According to r²SCAN+rVV10 and HSE06, BaMn2Bi2 (I4/mmm, #139) has an electronic permittivity of 13.1, an ionic permittivity of 9.69, a refractive index of 3.61, a birefringence of 0.207, a reflectance below the gap of 0.321 and an electronic polarisability of 28.0 Å³ per formula unit.

According to r²SCAN+rVV10, Pb5Ge3O11 (P3) has a formation energy of -1.60 eV/atom.

According to HSE06, La2HfN (Immm) (remark: without LO-TO splitting) has a highest zone-center phonon frequency of 478 cm-1.

According to r2SCAN, Sc3Ru2Ge3 (Cmcm, #63) has a states at the Fermi level per eV per atom of its element (Sc 3d) of 0.44, a states at the Fermi level per eV per atom of its element (Ru 4d) of 0.45, a states at the Fermi level per eV per atom of its element (Ge 4s) of 0.015 and a states at the Fermi level per eV per atom of its element (Ge 4p) of 0.16.